Calculated properties

DFT-PBEsol run on ordered CdI1.5Cl1.5 (space group C2), +3% (001) biaxial strain finished: calculated smallest direct gap = 2.419 eV
r²SCAN+rVV10 run on Y4GeTe4 (space group C2/m), 600 K finished: lattice thermal conductivity = 2.3 W/(m K), isotopically pure lattice thermal conductivity = 2.3 W/(m K), lattice thermal conductivity in 100 nm grains = 1.6 W/(m K), lattice thermal diffusivity = 1.7 mm²/s, isochoric heat capacity = 1.32 MJ/(m³ K), heat capacity weighted anharmonic linewidth percent of frequency = 1.7
DFT (r2SCAN) run on NbO(AsO4) (space group P4/n), 600 K finished: frequency below which heat is carried in 100 nm grains (50%) = 90 cm-1, frequency below which heat is carried in 100 nm grains (90%) = 322 cm-1
DFT (r2SCAN) run on zinc-blende SrO (space group F-43m) finished: energy of formation = -2.80 eV per atom [observed: SrO (rock salt, Fm-3m): formation enthalpy = -141 kcal/mol, or -3.06 eV/atom]
hybrid DFT (HSE06) run on Cd4MgBeSe4Te2 (space group Pmm2), at 3 GPa finished: lattice constant a = 4.178 Å, lattice constant b = 4.213 Å, lattice constant c = 18.33 Å, density = 5.425 g/cm³, mean distance to the nearest neighbour = 2.546 Å, mean distance from the Be site to its 4 nearest neighbours = 2.396 Å
r²SCAN+rVV10 shifted to the HSE06 gap run on CsReBrCl3 (space group Ama2) finished: calculated onset above band gap = 0.03 eV, onset of direct absorption at 10 per μm = 1.88 eV, direct absorption at 589 nm = 0.0082 per μm, efficiency of an ideal solar cell 0.5 μm thick by direct absorption = 13.2 %
DFT (r2SCAN) run on YSc2HfN4 (space group P2/m) finished: states at the Fermi level = 0.15 per eV per atom
DFT (r2SCAN) run on Ta2CrRh (space group P4/mmm) finished: mean interband ε2 from 800 to 2500 nm = 37
r²SCAN+rVV10 run on tetragonal SnO2(110)/rhombohedral RbIO3(11-20) interface finished: work of separation = 0.80 J/m², shortest distance across = 2.07 Å, interface dipole = 1.05 eV
phonons alone in r²SCAN, at 300 K run on Y3GaN (space group Pm-3m) finished: mean free path of electrons at 300 K in r2SCAN, with any correction for spin-orbit coupling = 8.7 nm, phonon-limited resistivity at 300 K = 26.91 μΩ cm
r²SCAN shifted to the HSE06 gap run on CaZn2(O2)(PO4)2 (space group Pbcn) finished: refractive index at 589 nm (along a) = 1.60, refractive index at 589 nm (along b) = 1.61, refractive index at 589 nm (along c) = 1.59
r²SCAN+rVV10 run on cubic Rh(111)/SiO2(101) [P41212] interface finished: shortest distance across = 2.08 Å, interface dipole = -2.38 eV
hybrid DFT (HSE06) run on Te-I, Sb substitutional finished: transition level above valence band (0/-1) = 0.00 eV
DFT (r2SCAN) run on HfTaRu2 (space group Fm-3m), (211) surface finished: surface energy = 2.38 J/m²
r²SCAN and r²SCAN+rVV10 run on Se2S (space group C2) finished: highest polar longitudinal frequency = 331 cm-1
DFT (r2SCAN) run on MgPd6Ga (space group Cmmm) finished: electrons per atom (filled shells, Pd 4d) = 9.4, band centre from the Fermi level (filled shells, Pd 4d) = -2.57 eV, electrons per atom (filled shells, Ga 4s) = 1.2, band centre from the Fermi level (filled shells, Ga 4s) = -6.68 eV, electrons per atom (filled shells, Ga 4p) = 2.1, band centre from the Fermi level (filled shells, Ga 4p) = -3.71 eV
DFT (r2SCAN) run on Cs3PdPb4 (space group Pmmn) finished: states at the Fermi level per eV per atom of its element (Pd 4d) = 0.32, states at the Fermi level per eV per atom of its element (Pb 6s) = 0.020, states at the Fermi level per eV per atom of its element (Pb 6p) = 0.43
hybrid DFT (HSE06) run on C11H14Cl2O (space group P21) finished: calculated band gap = 4.64 eV
DFT (r2SCAN) run on CaMgSi (101) (space group Pnma), top layer CaSi, then Ca, from the bulk band edges finished: surface electron affinity = 2.70 eV
r²SCAN with HSE06 band edges run on Cu3PSe3S (space group Cm), interstitial H, in the growth that favours it most finished: formation energy with Fermi level in mid gap = 1.64 eV
r²SCAN with HSE06 band edges run on Hf3O3N2 (space group Cmcm), N vacancy defect (remark: further charges may be stable) finished: zero phonon line (electron capture at charge +2) = 2.54 eV, relaxation energy (electron capture at charge +2) = 0.76 eV, mean phonon energy (electron capture at charge +2) = 55 meV, lower bound on the Huang Rhys factor (electron capture at charge +2) = 13.9, classical barrier to nonradiative capture (electron capture at charge +2) = 1.05 eV, emission peak if radiative (electron capture at charge +2) = 1.78 eV
DFT (r2SCAN) run on Y2C3N6 (space group C2/m), (001) biaxial strain, ε_∥ = +2.4%, ε_⊥ = 0 finished: lowest optical phonon at the zone centre (negative if imaginary) = 104.5 cm⁻¹, mean electronic relative permittivity = 4.116, long-wavelength refractive index (mean over directions) = 2.029
DFT (r2SCAN) run on Nb6MoPt (space group I4/mmm) finished: states at Fermi level with spin-orbit coupling = 0.77 per eV per atom
DFT-PBEsol run on hexagonal CsMgCl3 finished: volume = 27.6 Å³ per atom
DFT (r2SCAN) run on Sr2SnO4 (space group Pbam) (remark: without LO-TO splitting) finished: top optical phonon = 604 cm⁻¹
hybrid DFT (HSE06) run on Pu2BrF4 (space group R-3m) finished: calculated band gap = 0.15 eV
DFT (r2SCAN) run on Ta4Rh5Ga (space group Pmmm) finished: resistivity times mean free path along worst axis = 27.6 ×10⁻¹⁶ Ω m²
DFT (r2SCAN) run on Ba2Ti2O5 (space group P4/mmm) finished: calculated band gap = 0.00 eV
HSE06+D3 run on ordered MgBr0.5I1.5 (space group Pm), ultrathin sheet, number of layers: 1 (remark: doubtful) finished: mean electron mass = 0.40 electron masses
r²SCAN with HSE06 band edges run on LuBiO3 (space group C2/c), Bi antisite on the Lu site, Wyckoff site 4c, atomic coordinates 0.25, 0.25, 0 (remark: further charges may be stable) finished: emission width at 300 K (electron capture at charge +2) = 0.71 eV
the study of a magnetic slab (r²SCAN) run on MnFeSi2 (space group P21) finished: rise of the most magnetic element's moment at the face = 0.92 μB
DFT (r2SCAN) run on Ti5WGa4 (space group P4/mmm) finished: reflectance (450 nm) = 51 %, reflectance (550 nm) = 53 %, reflectance (633 nm) = 56 %, reflectance (650 nm) = 56 %